Calculated properties

* C$_{10}$H$_{12}$BrNO$_{3}$S in P2$_{1}$: r²SCAN+rVV10 bulk modulus divided by modulus of rigidity 2.96, longitudinal elastic wave velocity (v$_{l}$) 3.07 km/s, S-wave velocity V$_{S}$ 1.48 km/s, Debye velocity 1.67 km/s, Θ$_{D}$ 230 K, minimum lattice thermal conductivity κ$_{min}$ 0.72 W m⁻¹ K⁻¹
* spinel MgRh2O4 in Fd-3m: r²SCAN bulk modulus divided by modulus of rigidity 3.26, longitudinal elastic wave velocity (v$_{l}$) 6.51 km/s, S-wave velocity V$_{S}$ 3.04 km/s, Debye velocity 3.42 km/s, Θ$_{D}$ 455 K, minimum lattice thermal conductivity κ$_{min}$ 1.4 W m⁻¹ K⁻¹
* TiAuCl$_{6}$ in P-1, keeping the ZrAuCl$_{6}$ lattice: r²SCAN+D3(BJ) (remark: doubtful: the gap is so narrow that the bands may be crossed or inverted) theoretical band gap 0.1 eV
* Pnma Ca2SiO4(010) on I-42d CuBSe2(101): r²SCAN+rVV10 work of separation W$_{sep}$ 1.33 J/m², d$_{min}$ (film–substrate) 1.38 angstrom, interface dipole potential step ΔV -3.20 eV
* HfZr$_{6}$Zn$_{2}$ in P-1: r²SCAN interband contribution to ε$_{2}$ at 3 eV 15, interband contribution to ε$_{2}$ at 5 eV 7.0
* amorphous Se$_{0.55}$Te$_{0.32}$Ge$_{0.13}$: r²SCAN+rVV10 (remark: a learned potential made the glass; its conductivities tend to be high) Cahill-Pohl minimum thermal conductivity at 300 K 0.23 W m⁻¹ K⁻¹, high-T Cahill-Watson-Pohl minimum thermal conductivity 0.24 W m⁻¹ K⁻¹, speed of sound (longitudinal) 2.08 km/s, shear wave speed 1.11 km/s
* Rh$_{2}$Ge in Pnma: r²SCAN unscreened intraband plasma energy 3.01 eV, plasmonic quality factor −ε$_{1}$/ε$_{2}$ at 633 nm 0.16, solar absorptance of an opaque sample 39 %, light transmittance τ$_{v}$ of a 10 nm layer 22 %, absorptive part ε$_{2}$ of the interband dielectric function averaged from 800 to 2500 nm 45
* Mg$_{4}$IrAuIn$_{2}$ in P-6m2: HSE12s volume per atom 20 Å³ per atom
* monoclinic LaAgGe₂S₆ in C2/c: r²SCAN distance between the nearest germanium and sulfur atoms 2.20 angstrom, distance between the nearest silver and sulfur atoms 2.42 angstrom, distance between the nearest lanthanum and sulfur atoms 2.85 angstrom
* ZrPd2NiGe2 in P-4m2: GGA-PBEsol volume per atom 16 Å³ per atom
* Nb$_{4}$Cr$_{2}$IrRh in P4/mmm, superlattice period 1 + 1: r²SCAN-L mean density of states in a window of roughly ±0.4 eV centred on E$_{F}$ 0.771 states/eV per atom
* Ga6P2NSb3 in P3m1: SevenNet-0 (machine-learned potential) softest optical mode frequency at q = 0 (negative if unstable) -54.85 cm-1
* SrPtGa$_{2}$Si in I4mm: optB88-vdW ΔE$_{f}$ -0.7 eV per atom
* ScIr$_{6}$Ga$_{5}$ in Cmmm: r²SCAN average Bader volume of Sc 8.7 Å^3, average Bader volume of Ir 18.6 Å^3, average Bader volume of Ga 10.1 Å^3
* Mn$_{4}$Zn$_{3}$GaSi$_{4}$ in Amm2: HSE theoretical band gap 0.0 eV
* AgGaSiO$_{4}$ in I-4: r²SCAN first-order pressure coefficient of the electronic gap -11.7 meV/GPa, theoretical slope of E$_{g}$ versus the natural logarithm of volume 1.02 eV, theoretical direct band gap deformation potential ∂E$_{g}$,dir/∂ln V 0.06 eV, incompressibility K 87.1 GPa
* BaLaCuSe$_{3}$ in Pnma, (001) surface, terminated by Ba over Se: r²SCAN+rVV10 surface formation energy 0.7 J/m²
* W$_{3}$Mn in Fm-3m: SevenNet-l3i5 (machine-learned potential) volume per atom 15 Å³ per atom
* Ba$_{3}$Ta$_{2}$Se$_{8}$ in P2: r²SCAN+rVV10 shifted to the HSE06 gap theoretical E$_{onset}$ − E$_{g}$ 0.44 eV, direct absorption onset at α = 10 μm⁻¹ 1.92 eV, coefficient of direct absorption for 589 nm light 24 per μm, ideal PCE at 0.5 μm absorber thickness (direct transitions only) 20.7 %
* Ca$_{3}$AlN in Pm-3m: r²SCAN net magnetization 0.0 μ_B/atom
* WB$_{4}$ in P6$_{3}$/mmc: LAK polycrystalline shear modulus G 223 GPa, aggregate Young's modulus 536 GPa, isotropic Poisson ratio ν 0.202, C11 586 GPa, C12 106 GPa, C13 93.8 GPa
* Cs$_{5}$Au$_{3}$F in I4/mcm: r²SCAN Au 5d contribution to N(E$_{F}$) in states per eV per Au atom 0.007, F 2p contribution to N(E$_{F}$) in states per eV per F atom 0.020
* ordered Mg$_{0.25}$Cd$_{0.75}$Te in Amm2: r²SCAN hole effective mass in the Fröhlich model 0.56 m0, m$_{e}$* (Fröhlich model) 0.12 m0
* vysotskite (PdS): r²SCAN average electron effective mass 0.43 m0